crystal & space group & case & theory & remark & result \\
\hline
CaLa$_{9}$Y$_{2}$ & P4/mmm & V$_\text{La}^{0}$ center (site 1 of 4), 24-site supercell & r²SCAN & - & mean outward shift of the defect site's first shell of neighbours 0.031 Å; largest shift of a host atom 0.066 Å \\
FrRb2I3 & P-3m1 & - & r2SCAN+rVV10 & - & distance to the next valence band 0.00 eV \\
Ge3H12GaN & R3m & - & rVV10 & - & lowest optical phonon at the zone centre (negative if imaginary) -48.03 cm⁻¹ \\
MgVBO$_{4}$ & Cmcm & - & r2SCAN+U & - & Neel temperature 40 K; mean field temperature 223 K; Curie Weiss temperature -225 K \\
TaMn3Ni12 & P4/mmm & Fe substituting for Ni (site 3 of 5), 8.33% Fe & DFT-LDA & - & density of states within about 0.4 eV of the Fermi level 1.077 states/eV per atom; spin polarisation near the Fermi level 24.96 %; net spin moment of the cell 12.98 μB; largest spin moment on one atom 3.037 μB \\
CsRb$_{3}$Mg$_{2}$V$_{2}$F$_{12}$ & P6$_{3}$/mmc & - & r2SCAN+U & - & bulk modulus 41 GPa \\
Tl2AlF5 & Cmcm & electrons & r2SCAN+SOC & - & Seebeck coefficient at 900 K (doping 1e+18 per cm³) -647 μV/K; Seebeck coefficient at 900 K (doping 1e+19 per cm³) -450 μV/K; Seebeck coefficient at 900 K (doping 1e+20 per cm³) -258 μV/K; Seebeck coefficient at 900 K (doping 1e+21 per cm³) -95 μV/K \\
Na2SO4·8H2O & P-1 & - & r2SCAN+rVV10 & - & nearest neighbours (H–O) 0.97 Å; nearest neighbours (S–O) 1.48 Å; nearest neighbours (Na–O) 2.31 Å \\
Hg2Zn3Te5 & P3221 & - & r2SCAN+rVV10 & - & formation energy -0.3 eV/atom \\
FeRhPdMn & I-4m2 & at 6 GPa & LDA (VWN) & - & magnetic moment 0.0 μB/atom \\
CaCu$_{4}$In & F$\bar{4}$3m & under 4 GPa & r2SCAN+rVV10 & - & density of states within about 0.2 eV of the Fermi level 0.427 states/eV per atom \\
Ca2Ir3Ge & R-3m & - & r²SCAN & - & volume 18 Å³/atom \\
Cs2NaAsO4 & P21/m & electrons & HSE06+SOC & - & Seebeck coefficient at 900 K (doping 1e+18 per cm³) -519 μV/K; Seebeck coefficient at 900 K (doping 1e+19 per cm³) -323 μV/K; Seebeck coefficient at 900 K (doping 1e+20 per cm³) -144 μV/K \\
BiITe/In2Se3-oct heterobilayer & - & - & HSE06 with r2SCAN's spin-orbit shift & - & calculated lower sheet's gap 1.50 eV \\
La$_{18}$Co$_{28}$In$_{3}$ & I4/mmm & - & r²SCAN & - & states at the Fermi level per eV per atom of its element (La 5d) 0.54; states at the Fermi level per eV per atom of its element (La 4f) 0.080; states at the Fermi level per eV per atom of its element (Co 3d) 0.44; states at the Fermi level per eV per atom of its element (In 5s) 0.026; states at the Fermi level per eV per atom of its element (In 5p) 0.54 \\
Rb3CaZn2F9 & P-3m1 & - & r²SCAN & - & nearest neighbours (Zn–F) 2.03 Å; nearest neighbours (Ca–F) 2.22 Å; nearest neighbours (Rb–F) 2.94 Å \\
Nb$_{12}$In$_{3}$Si & Pmmm & - & r²SCAN & - & mean Bader basin volume (Nb) 17.5 Å³; mean Bader basin volume (In) 20.7 Å³; mean Bader basin volume (Si) 18.9 Å³ \\
K$_{2}$MnF$_{5}$·H$_{2}$O & P2$_{1}$/m & - & r2SCAN+U & - & elastic constant (C46) 2.8 GPa \\
Ag4Hg3Sn2Se9 & P1 & - & r2SCAN+rVV10 & - & magnetic moment 0.0 μB/atom \\
ZnTa2O6 & Imm2 & electrons & r2SCAN+SOC & - & highest power factor over relaxation time (300 K) 21 ×10¹⁰ W/(m K² s); highest power factor over relaxation time (600 K) 43 ×10¹⁰ W/(m K² s); highest power factor over relaxation time (900 K) 62 ×10¹⁰ W/(m K² s) \\
Sr2CoIrIn4 & Amm2 & - & DFT-LDA & - & density of states within about 0.4 eV of the Fermi level 0.685 states/eV per atom; energy of mixing from SrIrIn2 and SrCoIn2 in the Cmcm structure 5.117 meV/atom \\
CoIn$_{2}$Se$_{4}$ & I$\bar{4}$2m & - & r2SCAN+rVV10 & - & Curie Weiss temperature -63 K \\
Fe$_{8}$In$_{2}$Sn & C2/m & (112) surface plane & r²SCAN & - & surface energy 1.5 J/m2 \\
Pt2Si on Cd2SeTe(001) & - & - & r2SCAN with HSE06 band edges & this method failed a lab check: a barrier's change between two contacts on one III–V crystal; this method failed a lab check: a barrier's change between two nitrides or other such compounds on Si or Ge & electron barrier -0.02 eV; hole barrier 1.12 eV \\
MnNi$_{5}$Zn$_{6}$ & Immm & (001) surface plane, slab thickness = 11.3 Å & HISS & doubtful: it includes the strain energy of another functional's geometry & surface energy 1.7 J/m2 \\
V$_{5}$Ge$_{3}$ & I4/mcm & - & GGA-PBEsol & - & magnetic moment 0.0 μB/atom \\
anatase (titania) & - & Mg$_\text{Ti}$-F$_\text{O}$ & HSE & the host may rearrange around F_O–Mg_Ti(+1) & net spin moment (charge +1) 0 μB \\
RbLiMoCl6 & C2 & - & r2SCAN+U+rVV10 & - & electron density of states mass 9.7 m_e; effective density of conduction states at 300 K 7.5e+20 per cm³; distance to the next conduction band of its spin 2.20 eV; distance to the conduction bottom of the other spin 1.18 eV; hole mass 5.2 m_e; hole density of states mass 3.0 m_e \\
Ba2ScHfSe6 & Fm-3m & - & r2SCAN+rVV10 & metallic, and in good metals electrons carry most of the heat & bulk over shear modulus 2.07; longitudinal sound speed 4.22 km/s; transverse sound speed 2.29 km/s; mean sound speed 2.55 km/s; Debye temperature 250 K; minimum lattice thermal conductivity 0.53 W/(m K) \\
Bi$_{3}$O$_{2}$Se$_{3}$ & I4/mmm & - & r2SCAN+rVV10 & - & field gradient Vzz (O) -1.39 ×10²¹ V/m²; field gradient's asymmetry (O) 0.63; quadrupole coupling size (O) 0.858 MHz; highest NQR line (O) 0.241 MHz \\
Li2CdSiS4 & Pmn21 & Ni on Li's site & r2SCAN with HSE06 band edges & further charges may be stable & emission width at 300 K (electron capture at charge +1) 0.35 eV \\
InGaPSb & Pm & - & PET-OMat-S (machine-learned potential) & - & formation energy -0.2 eV/atom \\